First-principles data

crystal & symmetry & functional & magnetic moment [μB per atom] \\
\hline
Rb3YPu2O9 & P3m1, trigonal & r2SCAN meta-GGA & 0.1 \\